Calculated properties

crystal & symmetry & case & functional & result & measured \\
\hline
tantalum niobium silicide TaNbSi & P3m1 & - & MACE-MPA-0 (machine-learned potential) & frequency of the lowest Γ-point optical mode (negative values denote imaginary frequencies) 95.01 cm-1 & - \\
AgBiS₂ (silver bismuth sulfide) & R3̄m & - & DFT-r2SCAN & bulk elastic modulus 68 GPa & - \\
BeVO₂(AsO₄) & Fdd2 & - & DFT-HSE06 & theoretical Eg (direct) 4.84 eV & - \\
platinum zinc silicide PtZnSi & P4/nmm & - & DFT-r2SCAN & density 9.71 g cm⁻³; crystal binding energy relative to isolated atoms 4.43 eV/atom; total DOS at the Fermi energy 0.337 per eV per atom & - \\
defect chalcopyrite zinc indium telluride & - & - & r²SCAN+rVV10 & density 5.72 g cm⁻³; decomposition energy ΔEd (compound minus competing phases) -17 meV/atom; crystal binding energy relative to isolated atoms 2.90 eV/atom & density 5.8 g/cm³ \\
Na₂Se (sodium selenide) & P6₃/mmc & lattice parameters set to Na₂S values & DFT-PBE & mean distance to the closest neighbouring atom 2.848 Å; average Se-site bond length (3 nearest neighbors) 2.691 Å & - \\
Ta3O7F & Cmmm & - & DFT-r2SCAN & elastic shear modulus 128 GPa; E-modulus 330 GPa & - \\
B2 FeTi & - & - & EAM (force field) & polycrystalline longitudinal elastic wave velocity vl 5.929 km/s; polycrystalline transverse sound velocity 3.014 km/s; elastic Debye temperature θD 416.6 K & Debye temperature 529 K (CsCl type, Mossbauer lattice temperature from 78-295 K slope, bare Fe atom mass assumed, 57Fe Mossbauer recoil-free fraction) \\